At the DFT (r2SCAN) level, monoclinic Pd$_{2}$Mg$_{2}$Sc [C2/m, No. 12] shows a convex hull distance ΔE$_{hull}$ of 62 meV/atom, an atomisation energy per atom of 3.75 eV per atom, a DOS at E$_{F}$ of 0.35 per eV per atom, a band value of the electronic specific heat coefficient of 4.20 mJ/(mol K²) and a D$_{calc}$ of 5.80 g/cc.

According to DFT (r2SCAN), Sc3S [Cmcm] has a convex hull distance ΔE$_{hull}$ of 71 meV/atom, an atomisation energy per atom of 4.75 eV per atom, a DOS at E$_{F}$ of 0.69 per eV per atom, a band value of the electronic specific heat coefficient of 6.48 mJ/(mol K²) and a D$_{calc}$ of 3.47 g/cc.

At the DFT (r2SCAN) level, tetragonal Au$_{5}$Cu$_{4}$Ge [P4/mmm, No. 123] shows a convex hull distance ΔE$_{hull}$ of 63 meV/atom, an atomisation energy per atom of 3.64 eV per atom, a DOS at E$_{F}$ of 0.29 per eV per atom, a band value of the electronic specific heat coefficient of 6.9 mJ/(mol K²), a D$_{calc}$ of 14.25 g/cc and a formation energy per atom including spin-orbit coupling of 0.009 eV per atom.

According to DFT (r2SCAN), monoclinic OsScLi$_{2}$O$_{6}$ [P2$_{1}$/c, No. 14] has a convex hull distance ΔE$_{hull}$ of 45 meV/atom, an atomisation energy per atom of 5.33 eV per atom, a DOS at E$_{F}$ of 0.30 per eV per atom, a band value of the electronic specific heat coefficient of 7.1 mJ/(mol K²), a D$_{calc}$ of 5.58 g/cc and a formation energy per atom including spin-orbit coupling of -2.101 eV per atom.

At the DFT (r2SCAN) level, orthorhombic RuMgSc$_{3}$ [Pmma, No. 51] shows a convex hull distance ΔE$_{hull}$ of 68 meV/atom, an atomisation energy per atom of 4.29 eV per atom, a DOS at E$_{F}$ of 0.65 per eV per atom, a band value of the electronic specific heat coefficient of 7.60 mJ/(mol K²) and a D$_{calc}$ of 4.03 g/cc.

According to DFT (r2SCAN), orthorhombic ZnIr$_{6}$Sc$_{5}$ [Immm, No. 71] has a convex hull distance ΔE$_{hull}$ of 7 meV/atom, an atomisation energy per atom of 6.34 eV per atom, a DOS at E$_{F}$ of 0.29 per eV per atom, a band value of the electronic specific heat coefficient of 8.2 mJ/(mol K²), a D$_{calc}$ of 12.47 g/cc and a formation energy per atom including spin-orbit coupling of -0.958 eV per atom.

At the DFT (r2SCAN) level, MgZr3Fe8 [R3m] shows a convex hull distance ΔE$_{hull}$ of 27 meV/atom, an atomisation energy per atom of 4.80 eV per atom, a DOS at E$_{F}$ of 0.49 per eV per atom, a band value of the electronic specific heat coefficient of 13.9 mJ/(mol K²) and a D$_{calc}$ of 7.06 g/cc.

At the r2SCAN+rVV10 level, orthorhombic Pu$_{2}$In$_{2}$Br$_{7}$ [Cmmm, No. 65] shows a convex hull distance ΔE$_{hull}$ of 64 meV/atom, an atomisation energy per atom of 3.58 eV per atom, a DOS at E$_{F}$ of 0.73 per eV per atom, a band value of the electronic specific heat coefficient of 18.8 mJ/(mol K²), a D$_{calc}$ of 5.71 g/cc and a formation energy per atom including spin-orbit coupling of -1.432 eV per atom.

According to DFT (r2SCAN), V2Fe3Ge [P63/mmc] has a convex hull distance ΔE$_{hull}$ of 121 meV/atom, an atomisation energy per atom of 4.64 eV per atom, a DOS at E$_{F}$ of 0.90 per eV per atom, a band value of the electronic specific heat coefficient of 12.66 mJ/(mol K²) and a D$_{calc}$ of 7.33 g/cc.

According to DFT (r2SCAN), hexagonal InHgNa [P-6m2, No. 187] has a convex hull distance ΔE$_{hull}$ of 0.0 meV/atom, an atomisation energy per atom of 1.57 eV per atom, a DOS at E$_{F}$ of 0.28 per eV per atom, a band value of the electronic specific heat coefficient of 2.01 mJ/(mol K²), a D$_{calc}$ of 7.54 g/cc and a formation energy per atom including spin-orbit coupling of -0.287 eV per atom.

According to DFT (r2SCAN), monoclinic Cu$_{3}$Y$_{3}$Si [C2/m, No. 12] has a convex hull distance ΔE$_{hull}$ of 43 meV/atom, an atomisation energy per atom of 4.51 eV per atom, a DOS at E$_{F}$ of 0.65 per eV per atom, a band value of the electronic specific heat coefficient of 10.78 mJ/(mol K²) and a D$_{calc}$ of 5.70 g/cc.

According to DFT (r2SCAN), tetragonal Ga$_{4}$Pt$_{3}$IrCa$_{2}$ [P-4m2, No. 115] has a convex hull distance ΔE$_{hull}$ of 0.0 meV/atom, an atomisation energy per atom of 4.87 eV per atom, a DOS at E$_{F}$ of 0.35 per eV per atom, a band value of the electronic specific heat coefficient of 8.2 mJ/(mol K²), a D$_{calc}$ of 10.19 g/cc and a formation energy per atom including spin-orbit coupling of -0.881 eV per atom.

At the DFT (r2SCAN) level, orthorhombic RhNi$_{2}$W [Pnma, No. 62] shows a convex hull distance ΔE$_{hull}$ of 0.0 meV/atom, an atomisation energy per atom of 5.83 eV per atom, a DOS at E$_{F}$ of 0.63 per eV per atom, a band value of the electronic specific heat coefficient of 5.92 mJ/(mol K²), a D$_{calc}$ of 13.45 g/cc and a formation energy per atom including spin-orbit coupling of -0.143 eV per atom.

At the r2SCAN+rVV10 level, trigonal Hf$_{2}$CBrCl [P3m1, No. 156] shows a convex hull distance ΔE$_{hull}$ of 3 meV/atom, an atomisation energy per atom of 6.33 eV per atom, a DOS at E$_{F}$ of 0.21 per eV per atom, a band value of the electronic specific heat coefficient of 2.45 mJ/(mol K²), a D$_{calc}$ of 8.67 g/cc and a formation energy per atom including spin-orbit coupling of -1.553 eV per atom.

At the DFT (r2SCAN) level, tetragonal Au$_{2}$CuPd$_{5}$ [I4/mmm, No. 139] shows a convex hull distance ΔE$_{hull}$ of 8 meV/atom, an atomisation energy per atom of 3.98 eV per atom, a DOS at E$_{F}$ of 0.77 per eV per atom, a band value of the electronic specific heat coefficient of 14.56 mJ/(mol K²), a D$_{calc}$ of 13.54 g/cc and a formation energy per atom including spin-orbit coupling of -0.086 eV per atom.

According to DFT (r2SCAN), AcAgHg [P-6m2] has a convex hull distance ΔE$_{hull}$ of 0.0 meV/atom, an atomisation energy per atom of 2.76 eV per atom, a DOS at E$_{F}$ of 0.56 per eV per atom, a band value of the electronic specific heat coefficient of 3.93 mJ/(mol K²), a D$_{calc}$ of 10.64 g/cc and a formation energy per atom including spin-orbit coupling of -0.508 eV per atom.